Calculated properties

Q: What does DD-RSH-CAM with spin-orbit coupling give for Na5Br4Cl (R-3m)?
A: The calculated band gap is 7.3 eV.